Simulation summary

r²SCAN+SOC run on AgGaCl₄ (silver tetrachlorogallate) [P-42c, No. 112] finished: valence spin splitting = 0.00 meV, valence spin splitting coefficient α = 0.05 eV Å, conduction spin splitting = 0.00 meV
r²SCAN run on IInO₆Pb [P312, No. 149] finished: formation energy = -1.00 eV/atom
PET-OMAD-S (machine-learned potential) run on InAlSe3 [R3c] finished: elastic constant C44 = 22.60 GPa, Poisson's ratio (Hill average) = 0.326, longitudinal speed of sound in a polycrystal = 4.372 km/s, transverse speed of sound in a polycrystal = 2.222 km/s, elastic Debye temperature = 262.0 K
r²SCAN+U run on Ba₃Mn₂O₉Zr [P6₃/mmc, No. 194], at a temperature of 300 K finished: median free path (heat carriers) = 51 nm, median speed (heat carriers) = 3.1 km/s, median lifetime (heat carriers) = 14 ps